Calculated properties

Q: What does r2SCAN, harmonic give for hexagonal V2Mo4N7 (#186)?
A: The ratio of the lowest phonon gap's upper edge to its lower (1 if there is no gap) by r2SCAN is 1.08, the zero-point energy by r2SCAN is 82.0 meV per atom and the vibrational entropy at 298 K by r2SCAN is 177 J/(mol K).

Task: estimate the PBEsol+DMFT result for Co4Pd (C2/m).
Answer: electronic heat capacity coefficient γ 88.20 mJ/(mol K²)

Task: estimate the r2SCAN result for LaScNi2Ga2 (P-3m1).
Answer: energy above hull 32 meV/atom, cohesive energy 4.45 eV/atom, states at Fermi level 0.83 per eV per atom, unenhanced Sommerfeld coefficient 11.76 mJ/(mol K²) and density 6.64 g/cm³

Q: What does r2SCAN+rVV10 give for Cu2RuCl6 (R-3)?
A: The energy above hull is 16 meV/atom, the cohesive energy is 3.30 eV/atom, the states at Fermi level is 0.52 per eV per atom, the unenhanced Sommerfeld coefficient is 11.16 mJ/(mol K²) and the density is 3.95 g/cm³.

Task: estimate the r2SCAN result for cubic chromium(III) nitride (CrN) (#216).
Answer: energy above hull 194 meV/atom, cohesive energy 4.81 eV/atom, states at Fermi level 0.31 per eV per atom, unenhanced Sommerfeld coefficient 1.48 mJ/(mol K²) and density 5.18 g/cm³
Measurements on CrN (NaCl type, Fm-3m) find a cohesive energy of 5.14 eV per atom. Measurements on CrN (fcc, Fm-3m) find a density of 6.12 g/cm³.

Task: estimate the r2SCAN result for orthorhombic Hf4Zn3Ga (#47).
Answer: energy above hull 72 meV/atom, cohesive energy 4.36 eV/atom, states at Fermi level 0.51 per eV per atom, unenhanced Sommerfeld coefficient 9.68 mJ/(mol K²), density 11.44 g/cm³ and formation energy with spin-orbit coupling -0.273 eV/atom

Q: What does r2SCAN give for monoclinic Ca2Au3Ga2 (#12)?
A: The energy above hull is 89 meV/atom, the cohesive energy is 3.51 eV/atom, the states at Fermi level is 0.45 per eV per atom, the unenhanced Sommerfeld coefficient is 7.42 mJ/(mol K²), the density is 9.21 g/cm³ and the formation energy with spin-orbit coupling is -0.646 eV/atom.

Q: What does PBEsol give for tetragonal GaAl3N4 (#121)?
A: The lowest optical phonon at the zone centre (negative if imaginary) is 256.4 cm⁻¹, the mean linear thermal expansion coefficient at 300 K is 3.146 10⁻⁶/K, the mean Grüneisen parameter at 300 K is 0.759, the heat capacity at constant pressure at 300 K is 127.44 J/(mol K) and the entropy at 298.15 K is 95.60 J/(mol K).

Q: What does r2SCAN give for tetragonal TiTaGe2As2 (#99)?
A: The energy above hull is 62 meV/atom, the cohesive energy is 4.86 eV/atom, the states at Fermi level is 0.22 per eV per atom, the unenhanced Sommerfeld coefficient is 3.18 mJ/(mol K²), the density is 8.67 g/cm³ and the formation energy with spin-orbit coupling is -0.502 eV/atom.

Q: What does r2SCAN give for WC-type molybdenum monocarbide (MoC)?
A: The vibrational entropy (50 K) is 0.4 J/(mol K), the vibrational entropy (100 K) is 3.4 J/(mol K), the vibrational entropy (200 K) is 14.8 J/(mol K), the vibrational entropy (298 K) is 26.6 J/(mol K), the vibrational entropy (600 K) is 55.0 J/(mol K) and the vibrational entropy (1000 K) is 79.0 J/(mol K).
As measured, MoC (phase not stated) has a standard entropy of 36.7 J/(mol K) (298.15 K).

Q: What does r2SCAN, quasi-harmonic to first order, at constant pressure, with the electrons' part, if any give for orthorhombic Re4OsC (#25)?
A: The heat capacity at constant pressure at 300 K by r2SCAN is 133.8 J/(mol K).

Q: What does r2SCAN+U give for YPu2F8 (C2/m)?
A: The energy above hull is 117 meV/atom, the states at Fermi level is 0.64 per eV per atom, the unenhanced Sommerfeld coefficient is 16.5 mJ/(mol K²), the density is 6.50 g/cm³ and the states at Fermi level with spin-orbit coupling is 0.72 per eV per atom.